[r²SCAN] Y3AlO (Pm-3m): closest Y–O contact distance = 2.36 Å, closest Y–Al contact distance = 3.34 Å
[r2SCAN+rVV10] K2HfBr5Cl (I4mm): closest Hf–Cl contact distance = 2.43 Å, closest Hf–Br contact distance = 2.60 Å, closest K–Br contact distance = 3.65 Å
[r2SCAN+rVV10] C17H18O4S (P21): closest H–O contact distance = 0.97 Å, closest C–H contact distance = 1.08 Å, minimum C–C interatomic distance = 1.39 Å, closest C–O contact distance = 1.42 Å, closest O–S contact distance = 1.44 Å
[r²SCAN] BaTa2O6 (barium metatantalate) (Pmma): closest Ta–O contact distance = 1.94 Å, closest Ba–O contact distance = 2.79 Å
[r²SCAN] Y3MgN (Cmmm): closest Y–N contact distance = 2.41 Å, minimum Mg–Mg interatomic distance = 3.29 Å
[r2SCAN+U] Ba3CrTi2O9 (C2/m): closest Cr–O contact distance = 1.93 Å, closest Ti–O contact distance = 1.94 Å, closest Ba–O contact distance = 2.78 Å
[r²SCAN] Pd2In2Bi (P4/mbm): closest Pd–In contact distance = 2.82 Å, closest Pd–Bi contact distance = 3.05 Å
[r²SCAN] Sr2CaPt4Sb3 (P-4m2): closest Pt–Sb contact distance = 2.59 Å, closest Ca–Pt contact distance = 2.80 Å, closest Sr–Pt contact distance = 3.44 Å
[r²SCAN] BaSr3Ga2 (Pmc21): closest Sr–Ga contact distance = 3.25 Å, closest Ba–Ga contact distance = 3.50 Å
[r2SCAN+rVV10] YIrBi (F-43m): closest Ir–Bi contact distance = 2.87 Å, closest Y–Ir contact distance = 2.87 Å
[r²SCAN] VMoAs2 (Pmc2_1): closest V–As contact distance = 2.46 Å, closest Mo–As contact distance = 2.50 Å
[r²SCAN] Ga7Al3 (C2/m): closest Ga–Al contact distance = 2.79 Å, minimum Ga–Ga interatomic distance = 2.80 Å
[r2SCAN+U] Mn5CrO8 (C2/m): closest Mn–O contact distance = 1.93 Å, closest Cr–O contact distance = 1.99 Å
[r2SCAN+rVV10] CsAg2I2Br (P2_1/m): closest Ag–Br contact distance = 2.74 Å, closest Ag–I contact distance = 2.80 Å, closest Cs–Br contact distance = 3.60 Å
[r2SCAN+rVV10] BaZn2Sb2 (Pnma): closest Zn–Sb contact distance = 2.65 Å, closest Ba–Sb contact distance = 3.48 Å
[r2SCAN+rVV10] Na3Pu2Cl8 (C2/m): closest Na–Cl contact distance = 2.69 Å, closest Pu–Cl contact distance = 2.75 Å
[r²SCAN] AlRhNpO6 (P4_2nm): closest Al–O contact distance = 1.89 Å, closest Rh–O contact distance = 2.02 Å, closest Np–O contact distance = 2.06 Å
[r²SCAN] Mn5Co6Ga (Cmmm): closest Mn–Co contact distance = 2.43 Å, closest Co–Ga contact distance = 2.48 Å
[r2SCAN+rVV10] BaRhBi3 (I4mm): closest Rh–Bi contact distance = 2.67 Å, closest Ba–Rh contact distance = 3.59 Å
[r2SCAN+U] La6PuO12 (R-3): closest Pu–O contact distance = 2.09 Å, closest La–O contact distance = 2.35 Å
[r²SCAN] ErCr6Ge6 (Amm2): minimum Ge–Ge interatomic distance = 2.54 Å, minimum Cr–Cr interatomic distance = 2.55 Å, closest Cr–Ge contact distance = 2.56 Å, closest Er–Ge contact distance = 2.87 Å
[r²SCAN] AgAuZn (Cm): closest Au–Zn contact distance = 2.72 Å, closest Ag–Zn contact distance = 2.75 Å, minimum Ag–Ag interatomic distance = 2.78 Å
[r2SCAN+rVV10] K2EuSiSe5 (P2_1/c): closest Si–Se contact distance = 2.26 Å, minimum Se–Se interatomic distance = 2.52 Å, closest Eu–Se contact distance = 3.04 Å, closest K–Se contact distance = 3.15 Å
[r2SCAN+rVV10] Cu2PuCl8 (P-1): closest Cu–Cl contact distance = 2.25 Å, closest Pu–Cl contact distance = 2.55 Å
[r²SCAN] La5Ni2Cu5 (C2/m): closest Ni–Cu contact distance = 2.44 Å, minimum Cu–Cu interatomic distance = 2.75 Å, closest La–Cu contact distance = 2.95 Å, closest La–Ni contact distance = 2.99 Å
[r2SCAN+rVV10] Ag2HfI8 (C2/m): closest Ag–I contact distance = 2.75 Å, minimum I–I interatomic distance = 2.75 Å, closest Hf–I contact distance = 2.85 Å
[r²SCAN] BaAu2 (P6/mmm): minimum Au–Au interatomic distance = 2.79 Å, closest Ba–Au contact distance = 3.49 Å
[r²SCAN] TaNi3S4 (P-43m): closest Ta–S contact distance = 2.30 Å, closest Ni–S contact distance = 2.31 Å
[r²SCAN] ZnMoO4 (zinc molybdate) (P2_1/c): closest Mo–O contact distance = 1.76 Å, closest Zn–O contact distance = 1.96 Å
[r²SCAN] Pt5B2 (C2/c): closest Pt–B contact distance = 2.10 Å
[r²SCAN] La2NiPaS5 (Cmc2_1): closest Ni–S contact distance = 2.22 Å, closest Pa–S contact distance = 2.62 Å, closest La–S contact distance = 2.88 Å
[r²SCAN] Ca3Al2P4 (C2/c): closest Al–P contact distance = 2.35 Å, closest Ca–P contact distance = 2.84 Å